{"formula": "A15 Mo3Si", "xc": "PBEsol", "lowest zone-center optical phonon frequency (negative if imaginary) [cm^-1]": 146.2, "coefficient of linear expansion at 300 K averaged over the three principal axes [10⁻⁶/K]": 5.739, "Grüneisen parameter at 300 K": 1.770, "isobaric heat capacity at 300 K [J/(mol K)]": 91.56, "S_298.15 [J/(mol K)]": 100.84, "experiment": "linear thermal expansion coefficient = 7.11 10⁻⁶/K (cubic), heat capacity = 93 J/(mol K) (298 K), standard entropy = 25.4 cal/(mol K) (298 K)"}